crystal, space group, case, observed, functional, remark, result
Hf2Mo2C3Si, "P3m1, trigonal", "iron at the molybdenum position (site 3 of 4), 25% Fe substitution", -, WC, -, electronic DOS in a window of about ±0.4 eV centered on the Fermi energy 0.402 states/eV per atom
Sc3C2Sb, P63/mmc, "neutral C vacancy, 36-atom cell", -, MS-B86bl, -, electronic DOS in a window of about ±0.4 eV centered on the Fermi energy 0.359 states/eV per atom
Fe2Pd4Ni5, "C2/m, monoclinic", -, -, optPBE-vdW, -, electronic DOS in a window of about ±0.4 eV centered on the Fermi energy 1.047 states/eV per atom; degree of spin polarisation around EF -53.30 %; maximum local spin moment 2.906 μB
L12 Ni3Fe, "Pm-3m, cubic", "gallium at the nickel position, 1 in every 24 substituted", -, r²SCAN+rVV10, -, electronic DOS in a window of about ±0.4 eV centered on the Fermi energy 0.641 states/eV per atom; degree of spin polarisation around EF -56.07 %; total magnetic moment per cell 40.8 μB; maximum local spin moment 3.190 μB
ordered Ta7W0.5Mo0.5, "P4/mmm, tetragonal", "neutral oxygen interstitial defect, 32 atoms per supercell", -, HISS, -, electronic DOS in a window of about ±0.4 eV centered on the Fermi energy 0.817 states/eV per atom
TiWMo2Si8, "P4/mmm, tetragonal", "silver at the molybdenum position, 1 in every 8 substituted", -, GGA-PBEsol, -, electronic DOS in a window of about ±0.4 eV centered on the Fermi energy 0.258 states/eV per atom
Pd3Te8, R-3, at 4 GPa, -, DFT-LDA, -, electronic DOS in a window of about ±0.4 eV centered on the Fermi energy 0.501 states/eV per atom
Nb4AlC2, "Cmcm, orthorhombic", -, -, HSE, -, electronic DOS in a window of about ±0.4 eV centered on the Fermi energy 0.331 states/eV per atom
AlB2-type vanadium diboride, -, -, -, WC, -, electronic DOS in a window of about ±0.4 eV centered on the Fermi energy 0.400 states/eV per atom
Zr5Ni2, "P-1, triclinic", "neutral nickel-on-zirconium antisite (site 3 of 3), 28 atoms per supercell", -, GGA-PBEsol, -, electronic DOS in a window of about ±0.4 eV centered on the Fermi energy 1.093 states/eV per atom
La5Si2Sb, "Fmmm, orthorhombic", -, -, GGA-PBEsol, -, electronic DOS in a window of about ±0.4 eV centered on the Fermi energy 1.188 states/eV per atom
MgY2Ni9, "R3m, rhombohedral", -, -, HSEsol, -, electronic DOS in a window of about ±0.4 eV centered on the Fermi energy 0.271 states/eV per atom; degree of spin polarisation around EF 3.71 %; maximum local spin moment 0.667 μB
Ti6N, "P-31m, trigonal", "neutral interstitial titanium, 28 atoms per supercell", -, HSE, -, electronic DOS in a window of about ±0.4 eV centered on the Fermi energy 0.522 states/eV per atom
Sr2PtCuP2, "Amm2, orthorhombic", -, -, SCAN, doubtful, electronic DOS in a window of about ±0.4 eV centered on the Fermi energy 0.277 states/eV per atom
Sc2Rh3Ga, "P-3m1, trigonal", -, -, r²SCAN+SOC, -, electronic DOS in a window of about ±0.4 eV centered on the Fermi energy 0.284 states/eV per atom
Rb2LiNiF6, "Fm-3m, cubic", ferromagnetic, -, r²SCAN, -, electronic DOS in a window of about ±0.4 eV centered on the Fermi energy 0.263 states/eV per atom; degree of spin polarisation around EF 98.66 %; maximum local spin moment 0.977 μB
Hf4ZrTi3O4, Cm, -, -, GGA-PBEsol, -, electronic DOS in a window of about ±0.4 eV centered on the Fermi energy 0.378 states/eV per atom
Ga3Al3NAs5, "Pm, monoclinic", -, -, r²SCAN+SOC, -, electronic DOS in a window of about ±0.4 eV centered on the Fermi energy 0.020 states/eV per atom
Sc3Hf5N8, "R-3m, rhombohedral", "neutral hafnium-on-scandium antisite, 32 atoms per supercell", -, HSE12s, -, electronic DOS in a window of about ±0.4 eV centered on the Fermi energy 0.229 states/eV per atom
Nb2GaN, "P6_3/mmc, hexagonal", "zinc at the gallium position, 25% Zn substitution", -, r²SCAN, doubtful: it relaxed to a cell whose proportions differ from the given one's by over 8%, electronic DOS in a window of about ±0.4 eV centered on the Fermi energy 0.439 states/eV per atom
WMoC, "Pca2_1, orthorhombic", uniaxial [001] strain of +0.8%, -, vdW-DF2, -, electronic DOS in a window of about ±0.4 eV centered on the Fermi energy 0.544 states/eV per atom
manganese aluminum germanide, "Pmmn, orthorhombic", "spiral order, spins rotating in 90° steps", "MnAlGe (Cu2Sb type, P4/nmm): ordered moment = 1.7 μB (for Mn, M(I) site)", r²SCAN, -, electronic DOS in a window of about ±0.4 eV centered on the Fermi energy 0.498 states/eV per atom; maximum local spin moment 2.934 μB
TiSb4, "Ibam, orthorhombic", in the unit cell of TiBi4, -, rVV10, -, electronic DOS in a window of about ±0.4 eV centered on the Fermi energy 0.718 states/eV per atom
Sr2Au7Zn, P-4m2, "neutral Au vacancy (site 4 of 5), 30-atom cell", -, optB88-vdW, -, electronic DOS in a window of about ±0.4 eV centered on the Fermi energy 0.383 states/eV per atom
Ba2AgGa4Ge3, "C222, orthorhombic", "lithium at the gallium position (site 1 of 3), 1 in every 12 substituted", -, HISS, -, electronic DOS in a window of about ±0.4 eV centered on the Fermi energy 0.242 states/eV per atom
Ba2Pt4NiGe3, "P-4m2, tetragonal", "neutral vacant platinum site (site 1 of 3), 30 atoms per supercell", -, HSE, -, electronic DOS in a window of about ±0.4 eV centered on the Fermi energy 0.545 states/eV per atom
IrRh5Al6, "C2/m, monoclinic", "germanium at the aluminum position (next to 2 Ir and 6 Rh), 1 in every 18 substituted", -, BEEF-vdW, -, electronic DOS in a window of about ±0.4 eV centered on the Fermi energy 0.397 states/eV per atom
HfZr6N7, "C2/m, monoclinic", -, -, GGA-PBEsol, -, electronic DOS in a window of about ±0.4 eV centered on the Fermi energy 0.309 states/eV per atom
ordered Nb4CuAl0.5In0.5, "P422, tetragonal", -, -, HSE, -, electronic DOS in a window of about ±0.4 eV centered on the Fermi energy 0.620 states/eV per atom; arithmetic mean of the Voigt and Reuss shear moduli 76.99 GPa; VRH Young's modulus 200.9 GPa; maximum phonon frequency at Γ (simulation cell) 431.0 cm⁻¹; ΔH_mix relative to Nb4CuIn (I422) and Nb4CuAl (I422) -13.63 meV/atom; Voigt-Reuss-Hill Poisson ratio ν_VRH 0.304
TaWS4, "R3m, rhombohedral", periodic 2/2 multilayer, -, HSE06+D3(BJ), -, electronic DOS in a window of about ±0.4 eV centered on the Fermi energy 0.267 states/eV per atom
Ni2Sn3, "P-3m1, trigonal", -, -, BLYP, -, electronic DOS in a window of about ±0.4 eV centered on the Fermi energy 0.535 states/eV per atom
Ba2Pd2Si3Ge3, C2, -, -, HSE, -, electronic DOS in a window of about ±0.4 eV centered on the Fermi energy 0.297 states/eV per atom; maximum phonon frequency at Γ (simulation cell) 304.0 cm⁻¹; ΔH_mix relative to BaPdSi3 (I4mm) and BaPdGe3 (I4mm) 7.949 meV/atom